When NaCuHfSe3 (Pnma) is calculated with r2SCAN, the n-type DOS effective mass is 1.5 m₀, the effective density of states in the conduction band at 300 K is 4.6e+19 cm⁻³, the E<sub>CB2</sub> − E<sub>CB1</sub> is 0.00 eV, the valence-band hole effective mass is 0.86 m₀, the effective hole mass for density of states calculations is 2.1 m₀ and the valence band effective density of states N<sub>v</sub> at 300 K is 7.9e+19 cm⁻³. When CsLaTiO<sub>4</sub> (P2<sub>1</sub>/m) is calculated with r2SCAN, the n-type DOS effective mass is 0.94 m₀, the effective density of states in the conduction band at 300 K is 2.3e+19 cm⁻³, the E<sub>CB2</sub> − E<sub>CB1</sub> is 0.15 eV, the valence-band hole effective mass is 15 m₀, the effective hole mass for density of states calculations is 19 m₀ and the valence band effective density of states N<sub>v</sub> at 300 K is 2.1e+21 cm⁻³. When C15H12F3N3 (P-1) is calculated with r²SCAN+rVV10, the n-type DOS effective mass is 8.5 m₀, the effective density of states in the conduction band at 300 K is 6.2e+20 cm⁻³, the E<sub>CB2</sub> − E<sub>CB1</sub> is 0.00 eV, the valence-band hole effective mass is 4.3 m₀, the effective hole mass for density of states calculations is 6.5 m₀ and the valence band effective density of states N<sub>v</sub> at 300 K is 4.2e+20 cm⁻³. We ran r²SCAN+rVV10 on CeAg2Br8 (C2/m) and found that its n-type DOS effective mass is 29 m₀, its effective density of states in the conduction band at 300 K is 3.9e+21 cm⁻³, its E<sub>CB2</sub> − E<sub>CB1</sub> is 0.08 eV, its valence-band hole effective mass is 1.9 m₀, its in-plane hole effective mass is 1.5 m₀ and its effective hole mass for density of states calculations is 4.9 m₀. We ran r²SCAN+rVV10 on Na<sub>2</sub>SrPbCl<sub>6</sub> (R3) and found that its n-type DOS effective mass is 1.3 m₀, its effective density of states in the conduction band at 300 K is 3.5e+19 cm⁻³, its E<sub>CB2</sub> − E<sub>CB1</sub> is 0.70 eV, its valence-band hole effective mass is 6.8 m₀, its effective hole mass for density of states calculations is 15 m₀ and its valence band effective density of states N<sub>v</sub> at 300 K is 1.4e+21 cm⁻³. We ran r2SCAN on Rb<sub>2</sub>Ca<sub>2</sub>NpO<sub>6</sub> (C2/m) and found that its n-type DOS effective mass is 8.0 m₀, its effective density of states in the conduction band at 300 K is 5.7e+20 cm⁻³, its spacing of the two lowest conduction bands in the spin channel of the CBM is 0.00 eV, its E<sub>CBM</sub>(opposite spin) − E<sub>CBM</sub> is 0.11 eV, its effective hole mass for density of states calculations is 30 m₀ and its valence band effective density of states N<sub>v</sub> at 300 K is 4.2e+21 cm⁻³. When CsMgAsO<sub>4</sub>·6H<sub>2</sub>O (F-43m) is calculated with r2SCAN, the n-type DOS effective mass is 0.52 m₀, the effective density of states in the conduction band at 300 K is 9.3e+18 cm⁻³, the E<sub>CB2</sub> − E<sub>CB1</sub> is 2.81 eV, the valence-band hole effective mass is 6.0 m₀, the effective hole mass for density of states calculations is 13 m₀ and the valence band effective density of states N<sub>v</sub> at 300 K is 1.1e+21 cm⁻³. We ran r²SCAN+rVV10 on indium(III) selenide (P-3m1) and found that its n-type DOS effective mass is 0.58 m₀, its effective density of states in the conduction band at 300 K is 1.1e+19 cm⁻³, its E<sub>CB2</sub> − E<sub>CB1</sub> is 2.82 eV, its valence-band hole effective mass is 0.70 m₀, its effective hole mass for density of states calculations is 4.0 m₀ and its valence band effective density of states N<sub>v</sub> at 300 K is 2e+20 cm⁻³.